Simulation summary

Si0.78Al0.14B0.08OxNy glass (N/(N+O) = 0.14); r2SCAN+rVV10 (remark: a learned potential made the glass); constant-volume specific heat (harmonic approximation, 500 K): 0.987 J/(g K); constant-volume specific heat (harmonic approximation, 600 K): 1.06 J/(g K)
HfO2-SrO-SiO2-ZrO2 glass (19 mol% SrO, 18 mol% SiO2 and 11 mol% ZrO2, balance HfO2); r2SCAN+rVV10 (remark: a learned potential made the glass); constant-volume specific heat (harmonic approximation, 500 K): 0.401 J/(g K); constant-volume specific heat (harmonic approximation, 600 K): 0.415 J/(g K)
As25Ge7Sb6Te62 glass; r2SCAN+rVV10 (remark: a learned potential made the glass); constant-volume specific heat (harmonic approximation, 100 K): 0.180 J/(g K); constant-volume specific heat (harmonic approximation, 150 K): 0.202 J/(g K); constant-volume specific heat (harmonic approximation, 200 K): 0.212 J/(g K); constant-volume specific heat (harmonic approximation, 250 K): 0.217 J/(g K); constant-volume specific heat (harmonic approximation, 300 K): 0.220 J/(g K); constant-volume specific heat (harmonic approximation, 400 K): 0.222 J/(g K)
Zr0.66Ti0.34O2 glass; r2SCAN+rVV10 (remark: a learned potential made the glass); constant-volume specific heat (harmonic approximation, 100 K): 0.190 J/(g K); constant-volume specific heat (harmonic approximation, 150 K): 0.306 J/(g K); constant-volume specific heat (harmonic approximation, 200 K): 0.398 J/(g K); constant-volume specific heat (harmonic approximation, 250 K): 0.465 J/(g K); constant-volume specific heat (harmonic approximation, 300 K): 0.515 J/(g K); constant-volume specific heat (harmonic approximation, 400 K): 0.577 J/(g K)
Si0.08B0.6N0.32 glass (2.116 g/cm3); r2SCAN+rVV10 (remark: a learned potential made the glass); constant-volume specific heat (harmonic approximation, 500 K): 1.35 J/(g K); constant-volume specific heat (harmonic approximation, 600 K): 1.48 J/(g K)
Al0.82Y0.18O1.5 glass; r2SCAN+rVV10 (remark: a learned potential made the glass); constant-volume specific heat (harmonic approximation, 100 K): 0.211 J/(g K); constant-volume specific heat (harmonic approximation, 150 K): 0.358 J/(g K); constant-volume specific heat (harmonic approximation, 200 K): 0.486 J/(g K); constant-volume specific heat (harmonic approximation, 250 K): 0.590 J/(g K); constant-volume specific heat (harmonic approximation, 300 K): 0.671 J/(g K); constant-volume specific heat (harmonic approximation, 400 K): 0.782 J/(g K)
SnO2-ZnO-Al2O3-Ga2O3 glass (32 mol% ZnO, 14.8 mol% Al2O3 and 3.6 mol% Ga2O3, balance SnO2); r2SCAN+rVV10 (remark: a learned potential made the glass); constant-volume specific heat (harmonic approximation, 500 K): 0.547 J/(g K); constant-volume specific heat (harmonic approximation, 600 K): 0.567 J/(g K)
SiO2-B2O3-SrO glass (22 mol% B2O3 and 14.6 mol% SrO, balance SiO2); r2SCAN+rVV10 (remark: a learned potential made the glass); constant-volume specific heat (harmonic approximation, 100 K): 0.278 J/(g K); constant-volume specific heat (harmonic approximation, 150 K): 0.410 J/(g K); constant-volume specific heat (harmonic approximation, 200 K): 0.522 J/(g K); constant-volume specific heat (harmonic approximation, 250 K): 0.618 J/(g K); constant-volume specific heat (harmonic approximation, 300 K): 0.701 J/(g K); constant-volume specific heat (harmonic approximation, 400 K): 0.830 J/(g K)
SiO2-P2O5-ZnO glass (20 mol% ZnO and 11.1 mol% P2O5, balance SiO2); r2SCAN+rVV10 (remark: a learned potential made the glass); constant-volume specific heat (harmonic approximation, 500 K): 0.873 J/(g K); constant-volume specific heat (harmonic approximation, 600 K): 0.928 J/(g K)
In2O3-SnO2-SiO2-WO3 glass (33.6 mol% SnO2, 11.7 mol% SiO2 and 8.8 mol% WO3, balance In2O3); r2SCAN+rVV10 (remark: a learned potential made the glass); constant-volume specific heat (harmonic approximation, 500 K): 0.433 J/(g K); constant-volume specific heat (harmonic approximation, 600 K): 0.448 J/(g K)
amorphous La44Ta31Al25 oxide; r2SCAN+rVV10 (remark: a learned potential made the glass); constant-volume specific heat (harmonic approximation, 500 K): 0.408 J/(g K); constant-volume specific heat (harmonic approximation, 600 K): 0.422 J/(g K)
glassy B34Fe61W5; r2SCAN (remark: a learned potential made the glass); constant-volume specific heat (harmonic approximation, 100 K): 0.199 J/(g K); constant-volume specific heat (harmonic approximation, 150 K): 0.295 J/(g K); constant-volume specific heat (harmonic approximation, 200 K): 0.359 J/(g K); constant-volume specific heat (harmonic approximation, 250 K): 0.403 J/(g K); constant-volume specific heat (harmonic approximation, 300 K): 0.433 J/(g K); constant-volume specific heat (harmonic approximation, 400 K): 0.470 J/(g K)